crystal, system, functional, longest distance from W to its first shell of neighbours [Å], strain normal to the (100) plane [%]
double perovskite Ca3WO6, "biaxial ε∥ = +1%, (100) plane", DFT-HSE06, 1.934, -0.712